Computed values

monoclinic CmV(PO4)2 [C2, No. 5] / HSE06 / calculated band gap 3.47 eV
hexagonal La3Cu2AgIn3 [P-62m, No. 189] / r2SCAN / mean Bader charge (La) 1.33 e / mean Bader charge (Cu) -0.94 e / mean Bader charge (Ag) -0.83 e / mean Bader charge (In) -0.43 e
ZrNbCo [Fmmm] / r2SCAN / mean Bader charge (Zr) 1.04 e / mean Bader charge (Nb) 0.35 e / mean Bader charge (Co) -1.39 e
Pd4AuB [C2/c] / r2SCAN / absorption of a small sphere in water (400 to 700 nm) 20 μm²/μm³ / absorption of a small sphere in water (700 to 1350 nm) 5.3 μm²/μm³
tetragonal Ba4TiBi4 [P4_2/nmc, No. 137] / r2SCAN+rVV10 / density 6.31 g/cm³ / energy above competing phases 21 meV/atom / cohesive energy 3.66 eV/atom
triclinic ZnIn2Te3Se [P1, No. 1], Te-site N (N_Te), Wyck. 1a, frac. coords. 0.39 0.36 0.73 / r2SCAN+rVV10 with HSE06 band edges (remark: further charges may be stable) / zero phonon line (electron capture at charge 0) 1.26 eV / relaxation energy (electron capture at charge 0) 0.26 eV / mean phonon energy (electron capture at charge 0) 23 meV / lower bound on the Huang Rhys factor (electron capture at charge 0) 11.2 / classical barrier to nonradiative capture (electron capture at charge 0) 0.99 eV / emission peak if radiative (electron capture at charge 0) 1.01 eV
Ag2MgGeSe4 [I-4], Al on Ge's site / the study of a defect in HSE06 (with r2SCAN+rVV10's lattice and size correction) / defect's acceptor level by HSE06, above the valence-band top 0.25 eV / defect's deepest level by HSE06, from the nearer band edge 0.25 eV
tetragonal Ti4FeRh(110) surface [P4/mmm, No. 123], 4.2 Å thick layer / HSE06 / work function 4.06 eV